DFT-HSE06 predicts that AuGaTe2 (I-42d) has a cell volume V of 479.0 Å³ and a number of atoms in the cell of 16.

r2SCAN+U gives Cu6CrO8 (Fm-3m) a conventional cell volume (60 atoms) of 730.2 Å³ and a volume per atom of 12.17 Å³.

r2SCAN+D3(BJ)+SOC predicts that VWGe2Si2 (C2/m) has a unit cell volume (12 atoms) of 163.4 Å³.

DFT-PBEsol gives anhydrite II (CaSO4) a unit cell volume (24 atoms) of 302.8 Å³.

PET-MAD-S 1.6+D3(BJ) (machine-learned potential) gives WMoSe4 (Pmmn) a unit-cell volume of 249.2 Å³ and a number of formula units Z of 2.

r2SCANh gives Bi4Ge5O14(BO3)F (P1) a cell volume of 410.5 Å³, a number of formula units Z of 1 and a volume per atom of 14.66 Å³.

DFT-HSE06 gives LiAgCdGeSe3Te (P1) a unit-cell volume (8 atoms) of 216.0 Å³.

PET-OMat-S (machine-learned potential) predicts that CuAsSe2 (P-4m2) has a unit-cell volume of 94.98 Å³, a number of atoms in the cell of 4 and a volume per atom of 23.74 Å³.

DFT-PBEsol gives HfTe (Pnma) a unit cell volume (Z = 4) of 184.7 Å³ and a volume per atom of 23.08 Å³.

PBE+D3(BJ) predicts that Ga2Se2Te (R3m) has a volume of the conventional unit cell (hexagonal axes) of 345.5 Å³ and a number of atoms in the cell of 15.

DFT-PBEsol gives NaAg3Li4S4 (P-43m) a volume of the conventional unit cell of 213.6 Å³, a number of atoms in the cell of 12 and a volume per atom of 17.80 Å³.

DFT-PBE gives Ag2SnCl6 (P4/mnc) a volume of the conventional unit cell of 536.9 Å³ and a number of atoms in the cell of 18.

rVV10 gives Re3S4SeTe (Cm) a conventional cell volume of 361.5 Å³ and a number of atoms in the cell of 18.

DFT-PBE predicts that B2 RhAl (Pm-3m) has a volume of the unit cell (Z = 1) of 27.07 Å³.

DFT-r2SCAN gives stannite-type CuZn2GaSe4 a cell volume (16 atoms) of 356.2 Å³.

DFT-r2SCAN gives Th3RuPt2Al3 (P-62c) a unit-cell volume of 376.9 Å³, a number of formula units Z of 2 and a volume per atom of 20.94 Å³.

r2SCAN+U gives MnFeGa2Rh4O12 (P-6m2) a unit cell volume (Z = 1) of 211.6 Å³.

DFT-r2SCAN predicts that RhPdAl2 (P4/mmm) has a unit cell volume of 54.92 Å³ and a number of atoms in the cell of 4.

r2SCAN+rVV10 predicts that In3AlTi2Se10 (Cm) has a conventional cell volume of 788.5 Å³ and a number of formula units Z of 2.

DFT-r2SCAN gives YBeSiBO6 (P-1) a volume of the conventional unit cell (Z = 2) of 179.8 Å³ and a volume per atom of 8.990 Å³.

DFT-r2SCAN predicts that HfZrO4 (I41/a) has a unit cell volume (24 atoms) of 267.0 Å³.

BLYP gives Mg2B3 (C2/m) (remark: doubtful: the cell's symmetry or starting geometry may have kept it from a lower structure) a cell volume V of 141.0 Å³ and a number of atoms in the cell of 10.

DFT-HSE06 gives AuRhS2 (P2/c) a unit cell volume of 147.4 Å³ and a number of formula units Z of 2.

DFT-r2SCAN gives Co3Pt4Si (Cmmm) a cell volume V of 443.5 Å³, a number of formula units Z of 4 and a volume per atom of 13.86 Å³.

PET-OMat-S (machine-learned potential) gives NiCu2Al3 (P-3m1) a volume of the unit cell of 76.38 Å³ and a number of formula units Z of 1.

DFT-r2SCAN predicts that TiAl3-type Pd3In (I4/mmm) has a conventional cell volume (Z = 2) of 127.9 Å³.

DFT-r2SCAN gives Rh5Pb3 (Cmmm) a unit cell volume (16 atoms) of 274.7 Å³.

SevenNet-0 (machine-learned potential) gives Rh2TiGe (Fm-3m) a unit cell volume (16 atoms) of 234.5 Å³ and a volume per atom of 14.66 Å³.

r2SCAN+rVV10 gives Cr2UO6 (P-31m) a unit-cell volume of 99.09 Å³ and a number of atoms in the cell of 9.

DFT-PBE predicts that L12 TiPd3 (Pm-3m) has a volume of the conventional unit cell (Z = 1) of 60.40 Å³.

PET-OMat-S (machine-learned potential) predicts that AlB2-type MoB2 has a conventional cell volume (3 atoms) of 26.39 Å³.

DFT-r2SCAN gives BaCa2SeO6 (R-3) a volume of the conventional unit cell (hexagonal axes, Z = 3) of 427.0 Å³.